DFT results

YAlO3 (space group R-3c, no. 167); BLYP; directionally averaged hole effective mass (harmonic mean) 0.969 mₑ
beta-KBiS2, at the lattice parameters of TlBiS2; r²SCAN (remark: doubtful); directionally averaged hole effective mass (harmonic mean) 1.666 mₑ
Li2O (space group Fm-3m), -1% biaxial strain in the (001) plane; mBJ; directionally averaged hole effective mass (harmonic mean) 1.671 mₑ
InGa2Al3N6 (space group Cm, no. 8), [100] axis strained uniaxially by +3%; PBEsol; directionally averaged hole effective mass (harmonic mean) 0.549 mₑ; strain-induced change in total energy 8.481 meV atom⁻¹; uniaxial normal stress (compression negative) 8.287 GPa
Sr2HfZrS6 (space group I4/m, no. 87); PBE (remark: doubtful); directionally averaged hole effective mass (harmonic mean) 0.305 mₑ
Si3Se2O4 (space group C2, no. 5); PBE; directionally averaged hole effective mass (harmonic mean) 1.356 mₑ
NaNCO (space group R3m, no. 160), ε_biax = -0.75% in the (0001) plane; PBEsol; directionally averaged hole effective mass (harmonic mean) 2.405 mₑ; strain-induced change in total energy 0.344 meV atom⁻¹; average in-plane stress (tensile positive) -0.301 GPa